DFT results

HSE06 hybrid DFT run on Hf(S0.936O0.064)2 (P-3m1), chemically disordered alloy finished: calculated electronic band gap Eg with SOC included = 2.00 eV, calculated minimum of Ec(k) − Ev(k) over the k-points evaluated = 2.91 eV, calculated band gap bowing parameter = 2.74 eV
r2SCAN meta-GGA run on ScRh4ZnAl2 (P4/mmm) finished: reflectance (λ = 450 nm) = 43 %, reflectance (λ = 550 nm) = 52 %, reflectance (λ = 633 nm) = 49 %, reflectance (λ = 650 nm) = 49 %